DFT results

- Zr3TiSb2As2 (P3m1), P3m1 order with 20% unlike pairs: PBEsol average DOS within approximately ±0.4 eV of the Fermi level 0.361 states/eV per atom
- R-3m Sb2Te2Se(0001) on Fm-3m Cs2TeCl6(111): r²SCAN+rVV10 work per unit area to separate the interface into two free surfaces 0.20 J/m², shortest interatomic distance across the interface 3.76 Å, interface dipole potential 0.22 eV
- Hf$_3$Zr$_3$AuSb$_2$ (hafnium zirconium gold antimonide) (P31m, #157), Bi$_{Sb}$, site fraction 1/6: PBEsol substitutional energy 0.96 eV
- NbSeCl$_3$ (P2/c, #13), V$_{Se}$, at the allowed chemical potentials that minimize its formation energy: r²SCAN+rVV10 with HSE06 band edges energy of formation for net charge 0 with the electron chemical potential at the VBM 0.62 eV
- Rh$_2$Pt intermetallic (P$\bar{3}$m1, #164), (0001)-oriented surface, 6.6 Å thin film: r2SCAN average DOS within approximately ±0.2 eV of the Fermi level 1.982 states/eV per atom
- Ca$_3$Ga$_2$Sn$_3$O$_{12}$ (calcium gallium tin oxide) (I4$_1$/acd, #142): r2SCAN volume per atom 12.8 Å3/atom
- V$_3$WFe$_2$ intermetallic (P4/mmm, #123): r²SCAN with spin–orbit coupling m$_{orb}$(Fe) for M ∥ c 0.046 μB
- chalcopyrite ZnSiAs2 (I-42d): an optimally tuned hybrid with spin-orbit coupling theoretical band gap 1.77 eV [expt.: band gap = 1.7 eV (chalcopyrite, 298 K)]
- Ba$_4$GaI$_2$Br (P2/m, #10): r²SCAN+rVV10 product of resistivity and electron mean free path along the least favourable axis 67.9 ×10⁻¹⁶ Ω m²
- P63/m Si3N4(10-10) on F-43m GaAs(110): r²SCAN+rVV10 with HSE06 band edges valence-band offset (film minus the substrate) -1.22 eV, conduction-band offset (film minus the substrate) 3.26 eV
- La$_2$OS$_2$ (P2$_1$/c, #14): HSE06 theoretical band gap 3.33 eV
- BiSc$_8$S$_4$ (bismuth scandium sulfide) (I4/m, #87), (110)-oriented surface: r²SCAN+rVV10 work function 3.08 eV
- Sr$_6$Ag$_5$Zn intermetallic (Cmmm, #65): r2SCAN ⟨V$_{Bader}$⟩(Sr) 21.6 Å³, ⟨V$_{Bader}$⟩(Ag) 37.9 Å³, ⟨V$_{Bader}$⟩(Zn) 35.8 Å³
- Ca$_2$FePdO$_6$ (calcium iron palladium oxide) (C2/m, #12): r²SCAN+U average partial charge on calcium by Bader partitioning 1.61 e, average partial charge on iron by Bader partitioning 1.95 e, average partial charge on palladium by Bader partitioning 1.51 e, average partial charge on oxygen by Bader partitioning -1.12 e
- SnC (tin monocarbide) (P4$_2$/mnm, #136): PBEsol (remark: doubtful) mean high-frequency relative permittivity 9.534, polarization-averaged long-wavelength refractive index 3.088
- KMnPuCl$_6$ (potassium manganese plutonium chloride) (P$\bar{3}$1c, #163): r²SCAN+U EFG tensor eigenvalue V$_{zz}$ for K -0.33 ×10²¹ V/m², EFG asymmetry parameter η at the K site 0.26, unsigned quadrupole coupling constant (QCC) of K 0.488 MHz, max. NQR freq. (K) 0.247 MHz, EFG tensor eigenvalue V$_{zz}$ for Mn -0.152 ×10²¹ V/m², EFG asymmetry parameter η at the Mn site 0.62
- InWO$_4$ (indium tungsten oxide) (Cmmm, #65): r²SCAN+U D$_{calc}$ 8.29 g/cc, energy relative to competing phases -34 meV atom⁻¹
- Zn$_5$TeSe$_4$ (I$\bar{4}$m2, #119): r2SCAN κ$_L$ along the highest-κ direction at 300 K (r2SCAN, BTE) 12.83 W/mK
- Co$_3$W(PO$_4$)$_6$ (P1, #1): HSE06 theoretical minimum direct energy gap 0.43 eV
- CsNa$_2$Bi intermetallic (P$\bar{3}$m1, #164): r²SCAN+rVV10 m$_h$* (ab plane) 1.3 m_0, c-axis hole mass m$_h$,c 2.2 m_0
- YHf3N4 (P63/mmc), (0001) surface: r2SCAN (remark: on (0001), next to Y) dissociation barrier of adsorbed H$_2$ (r2SCAN) 0.02 eV, E$_{ads}$(dissociated H$_2$, adjacent fragments, r2SCAN) -2.78 eV, H$_2$ dissociation TS energy (r2SCAN) -0.18 eV
- CsNaB$_2$Cl$_8$ (P$\bar{3}$, #147): r²SCAN+rVV10 unsigned quadrupole coupling constant (QCC) of Na 0.104 MHz, max. NQR freq. (Na) 0.052 MHz, EFG tensor eigenvalue V$_{zz}$ for B -0.081 ×10²¹ V/m², EFG asymmetry parameter η at the B site 0.00, unsigned quadrupole coupling constant (QCC) of B 0.080 MHz, max. NQR freq. (B) 0.040 MHz
- NbIrGe (niobium iridium germanide) (Pnma, #62), (100)-oriented surface, Nb termination above Ir: r2SCAN outward relaxation of surface Nb atoms relative to the slab center -0.58 Å
- Mg$_6$PtIn$_2$ intermetallic (P$\bar{6}$2m, #189): r2SCAN intraband plasma frequency 5.44 eV, √⟨v_F²⟩ 8.23 ×10⁵ m/s, λ × ρ$_0$ 14.8 ×10⁻¹⁶ Ω m², lowest plasma frequency ω$_p$ 5.34 eV, maximum plasma frequency 5.64 eV, best-axis ρλ 14.7 ×10⁻¹⁶ Ω m²
- C$_8$H$_{20}$Cl$_4$O$_6$Tc (Fdd2, #43): r²SCAN+rVV10 energy above the ground-state hull 137 meV atom⁻¹, cohesion energy 4.09 eV per atom, D$_{calc}$ 1.90 g/cc
- Cd$_4$BeS$_5$ (cadmium beryllium sulfide) (I$\bar{4}$, #82): AMSET (on HSE06's bands) electron mobility in the photodiode 190.2 cm²/(V s), photodiode hole mobility μ$_h$ 18.9 cm²/(V s)
- TaW$_2$Fe$_9$ intermetallic (R$\bar{3}$m, #166): r2SCAN intraband plasma frequency 2.78 eV, √⟨v_F²⟩ 2.08 ×10⁵ m/s, λ × ρ$_0$ 15.1 ×10⁻¹⁶ Ω m², lowest plasma frequency ω$_p$ 2.68 eV, maximum plasma frequency 2.83 eV, best-axis ρλ 14.7 ×10⁻¹⁶ Ω m²
- Rb$_2$Pt$_2$Cd intermetallic (R$\bar{3}$m, #166): r²SCAN+rVV10 average partial charge on rubidium by Bader partitioning 0.50 e, average partial charge on platinum by Bader partitioning -0.69 e, average partial charge on cadmium by Bader partitioning 0.37 e
- Pu$_2$TeF$_4$ (R$\bar{3}$m, #166): r²SCAN+U energy above the ground-state hull 8 meV atom⁻¹, D$_{calc}$ 9.54 g/cc
- Ti2ZnN (P63/mmc), double counting: following, bands: r2scan, kelvin: 600: r²SCAN+DMFT at 600 K magnetic-ion PDOS normalized to the total DOS at the poorer DMFT gap edge (0 when the gap is absent or determined by a wide band) 0.00 %
- Bi$_4$V$_2$O$_{11}$ (bismuth vanadium oxide) (P$\bar{1}$, #2), Vac$_{O}$, 2i site at (0.44, 0.81, 0.14): r²SCAN with HSE06 band edges (remark: further charges may be stable) emission linewidth at 300 K for hole capture by the +1 charge state 0.56 eV
- VCoRuRh (Pmmm): r2SCAN shear modulus G 128 GPa, tensile modulus 329 GPa, ν 0.28, D$_{calc}$ 10.3 g/cc, B 249 GPa, universal anisotropic index 1.1